Calculated properties

- monoclinic ScSe2 (scandium selenide) [C2/m]: a fit to the RPA's screening (on r2SCAN's bands) range-separation parameter of the model dielectric function 1.24 Å⁻¹
- LiCaCuSiS4 [Pc]: a fit to the RPA's screening (on r2SCAN's bands) range-separation parameter of the model dielectric function 1.25 Å⁻¹